## Cu(NH3)2Br [C2/c], holes
r2SCAN with spin–orbit coupling results
highest power factor normalised by the relaxation time at 300 K: 13 ×10¹⁰ W/(m K² s)
highest power factor normalised by the relaxation time at 600 K: 26 ×10¹⁰ W/(m K² s)
highest power factor normalised by the relaxation time at 900 K: 35 ×10¹⁰ W/(m K² s)

## WMo2Al [P42/mmc]
r2SCAN+SOC results
N(E) within ~0.2 eV of EF: 0.426 states/eV per atom

## β-K2SO4-type barium orthosilicate, on the r2SCAN structure
evGW0 results
calculated bandgap energy: 7.78 eV

## intermetallic SrAu9Zn3 [#12]
DFT-r2SCAN results
average atomic basin volume of strontium from Bader analysis: 17.3 Å3
average atomic basin volume of gold from Bader analysis: 20.4 Å3
average atomic basin volume of zinc from Bader analysis: 11.7 Å3

## silver gallium telluride [#122], +1.5% biaxial strain in the (110) plane
DFT-r2SCAN results
minimum optical phonon frequency ω_min at the Γ point (imaginary modes negative): 31.55 1/cm

## indium gallium nitride (InGa2N3) [#36], N_In, in equilibrium with the phases into which the crystal would decompose
r2SCAN with HSE06 band edges results
formation energy at the VBM for charge state +1: 6.16 eV
formation energy at the VBM for charge state 0: 6.46 eV
formation energy at the VBM for charge state -1: 9.03 eV

## FeCr(PO4)2 [#146]
r2SCAN+U results
saturation magnetic polarisation Js: 0.055 T

## cubic Tl2PtCl6(100) grown on HfO2(001) (Pbca)
r2SCAN+rVV10 with HSE06 band edges results
ΔEv (Tl2PtCl6 relative to HfO2): 1.30 eV
ΔEc (Tl2PtCl6 relative to HfO2): -2.15 eV

## Zr3SiO8 [#121], V_Zr, site 4d at 0 0.5 0.25
r2SCAN with HSE06 band edges results
remark: further charges may be stable
number of unpaired electrons in the +1 charge state: 1
number of unpaired electrons in the 0 charge state: 2
number of unpaired electrons in the -1 charge state: 1
number of unpaired electrons in the -3 charge state: 1
number of unpaired electrons in the -4 charge state: 0.00

## strontium platinum fluoride (SrPtF6) [#163]
DFT-r2SCAN results
electron band mass: 5.60 mₑ

## NH4BAsO4F [#9]
DFT-r2SCAN results
remark: signs depend on the cell's orientation
second harmonic generation (SHG) coefficient d12: 1.30 pm/V
second harmonic generation (SHG) coefficient d32: -0.80 pm/V
second harmonic generation (SHG) coefficient d13: -0.74 pm/V
second harmonic generation (SHG) coefficient d31: -0.56 pm/V
second harmonic generation (SHG) coefficient d11: 0.48 pm/V
second harmonic generation (SHG) coefficient d33: -0.26 pm/V

## tin sulfide (SnS6) [#2], (001)-oriented surface
r2SCAN+rVV10 results
VBM depth below vacuum: 6.27 eV